Simulation summary

compound & space group & functional & result \\
\hline
chalcopyrite-type LiPN$_2$ & - & r²SCAN & max. phonon frequency 1181 cm⁻¹; frequency of the uppermost LO branch as q → 0 1181 cm⁻¹; phonon band center 577 cm⁻¹; Θ$_D$ from the first moment of the phonon DOS 1107 K; largest phonon DOS gap 84 cm⁻¹; zero-point vibrational energy 107.3 meV/atom \\
MnGeSe$_3$ & P2$_1$/m, monoclinic & r²SCAN+rVV10 & max. phonon frequency 261 cm⁻¹; phonon band center 142 cm⁻¹; Θ$_D$ from the first moment of the phonon DOS 273 K; largest phonon DOS gap 28 cm⁻¹; zero-point vibrational energy 26.4 meV/atom; c$_v$ at 298 K 0.327 J/g·K \\